Simulation summary

Q: What does r²SCAN give for the Sr-Mg compound Sr₄Mg (No. 139)?
A: The worst-axis ρ0λ is 33.4 ×10⁻¹⁶ Ω m² and the degree of transport spin polarisation is 10 %.

Q: What does r2SCAN+U+rVV10 give for the molybdenum fluoride MoF₄ (No. 69)?
A: The critical temperature for antiferromagnetic order is 62 K, the mean-field ordering temperature is 161 K, the Curie–Weiss temperature is -209 K, the spin-wave bandwidth is 42 meV and the maximum magnon propagation speed is 18 km/s.

Task: estimate the r²SCAN result for the CaSi–InAlAs₂(110) interface.
Answer: energy per unit interface area -0.80 J m-2

Q: What does r2SCAN+rVV10 give for the Cd-Bi compound CdBi₂ (No. 58)?
A: The reflectance dip wavelength is 420 nm and the dip reflectance is 56 %.

Task: estimate the r²SCAN result for the Y-Pd-Pt compound Y₄PdPt₃ (No. 25).
Answer: mean atomic volume 22.2 A^3/atom

Q: What does r²SCAN give for the V-Ir compound V₃Ir₅ (No. 38)?
A: The log-log slope of magnetic moment versus volume is 2.81 and the bulk modulus is 311 GPa.

Task: estimate the r²SCAN result for NbO(PO₄) (No. 33).
Answer: largest linear electro-optic coefficient 2.85 pm/V, maximum n³r 21.1 pm/V and maximum n³r/ε with ε along the applied field 0.44 pm/V

Task: estimate the r²SCAN result for Y6P5Se (C2/m).
Answer: worst-axis ρ0λ 37.1 ×10⁻¹⁶ Ω m²

Q: What does GGA-PBEsol give for CdZn₂S₂Se (No. 160)?
A: The bulk elastic modulus is 66 GPa.

Q: What does r²SCAN give for the (331) surface of MgPt7 (Fm-3m)?
A: The specific surface energy is 1.89 J m-2.

Task: estimate the HSE result for SrCaI4 (P2/c).
Answer: theoretical energy band gap 4.84 eV

Q: What does vdW-DF3-opt1 give for Au₂SiS₃ (No. 9)?
A: The electron effective mass m* is 0.39 m_e.

Task: estimate the WC result for the cesium sodium vanadium iodide Cs₂NaVI₆ (No. 164).
Answer: spin polarization P close to the Fermi level 100 % and largest atomic spin magnetic moment 1.992 Bohr magnetons

Q: What does MACE-MPA-0 (machine-learned potential) give for MgPt6Al (P4/mmm)?
A: The mean atomic volume is 15.3 A^3/atom.

Q: What does r²SCAN give for a (101̄)-oriented α-GdB₃O₆ surface (terminated by 2 O over B)?
A: The occupied surface-state energy relative to the VBM is 0.27 eV, the lowest empty surface level below the bottom of the conduction band is 0.27 eV and the tensile surface stress τ averaged over in-plane directions is 2.1 N/m.

Task: estimate the r²SCAN result for Sr₂CuO₂Cl (No. 166).
Answer: electron effective mass m* 0.92 m_e